According to PET-OMat-S (machine-learned potential), Ta (space group Pm-3n) has a unit cell volume of 148.8 Å³ and a number of atoms in the cell of 8.

At the PET-MAD-S 1.6 (machine-learned potential) level, Cs₂SiCl₅Br (space group I4mm) shows a unit cell volume of 557.5 Å³ and a number of formula units Z of 2.

At the vdW-DF2 level, Ga2B2N3Sb (space group R3m) shows a unit cell volume (hexagonal axes, Z = 3) of 314.4 Å³.

At the PBE level, Ag₃Sb (silver antimonide) (space group Pm-3m) shows a unit cell volume (4 atoms) of 79.00 Å³.

At the r2SCAN level, 211 MAX phase vanadium aluminum carbide shows a unit cell volume (Z = 2) of 94.70 Å³.

According to PBE, the Sr-Sn compound SrSn₂ (space group Fd-3m) has a unit cell volume (Z = 16) of 4523 Å³.

At the r²SCAN+rVV10 level, cubic calcium hexafluorozirconate (space group Fm-3m) shows a unit cell volume of 616.0 Å³ and a number of atoms in the cell of 32.

According to PET-OMat-S (machine-learned potential), the Ta-Ir-Fe compound Ta₂Ir₅Fe (space group Amm2) has a unit cell volume (Z = 2) of 235.5 Å³.

At the PBE+D3(BJ) level, HfTiS₄ (hafnium titanium sulfide) (space group P2/m) shows a unit cell volume (6 atoms) of 118.8 Å³.

According to LAK, the Pd-Sn compound PdSn₂ (space group I4₁/acd) has a unit cell volume (Z = 16) of 1128 Å³.

At the PBEsol level, Na2TiF6 (space group P-31m) shows a unit cell volume of 117.0 Å³ and a number of formula units Z of 1.

At the r²SCAN+U level, UV2O6 (space group P-1) shows a unit cell volume (Z = 1) of 103.7 Å³.

At the r2SCAN level, Zr₃TlN (zirconium thallium nitride) (space group Pm-3m) shows a unit cell volume of 91.80 Å³, a number of formula units Z of 1 and a volume per atom of 18.36 Å³.

At the r2SCAN level, beta-Ge3N4 (space group P63/m) shows a unit cell volume of 173.5 Å³ and a number of atoms in the cell of 14.

According to r2SCAN, hexagonal cobalt(II) sulfide has a unit cell volume of 52.28 Å³ and a number of atoms in the cell of 4.

At the r2SCAN level, lithium tetrafluoroborate (space group Pmn2₁) shows a unit cell volume of 116.9 Å³ and a number of atoms in the cell of 12.

At the r2SCAN level, Ca₃Zn₂S₅ (calcium zinc sulfide) (space group Pnma) shows a unit cell volume (40 atoms) of 874.8 Å³.

According to r2SCAN, the La-Ir-Pd compound La₄Ir₃Pd (space group Pmm2) has a unit cell volume (8 atoms) of 194.1 Å³ and a volume per atom of 24.26 Å³.

At the r2SCAN level, VWCo₂Ge₂ (vanadium tungsten cobalt germanide) (space group Pmn2₁) shows a unit cell volume (Z = 2) of 154.3 Å³.

At the optB86b-vdW level, LiSr₂AgO₄ (lithium strontium silver oxide) (space group P4/mmm) shows a unit cell volume of 111.0 Å³ and a number of formula units Z of 1.

According to r2SCAN, Ga8P5Sb3 (space group Pm) has a unit cell volume of 370.9 Å³ and a number of formula units Z of 1.

At the PBE level, In₅GaN₆ (indium gallium nitride) (space group P3m1) shows a unit cell volume (12 atoms) of 184.6 Å³.

At the MACE-MPA-0 (machine-learned potential) level, BaCaYPO₆ (space group F-43m) shows a unit cell volume (Z = 4) of 506.1 Å³ and a volume per atom of 12.65 Å³.

According to r²SCAN+rVV10, CdS₂ (cadmium sulfide) (space group Pnnm) has a unit cell volume (Z = 2) of 128.9 Å³.